Computed values

Crystal	Symmetry	Theory	Computed band gap [eV]
Sc₅Ga₂N₇	R3̄m, rhombohedral	DFT-PBE	0.31